Calculated properties

* Zn3BeTe4 (space group I-42m), carriers: both: a model fitted to full electron-phonon transport (PBEsol, on bands fitted to HSE06's, with spin-orbit coupling) optimized power factor S²σ for electron doping (directional mean, model calibrated on full matrix elements) 19 μW/(cm K²), maximum p-type power factor (direction-averaged, from a model fitted to full matrix elements) 14 μW/(cm K²)
* tetragonal SnGe2O6 (space group P42/mnm, no. 136), carriers: electrons: a model fitted to full electron-phonon transport (PBEsol, on bands fitted to HSE06's) optimized power factor S²σ for electron doping (directional mean, model calibrated on full matrix elements) 5.2 μW/(cm K²)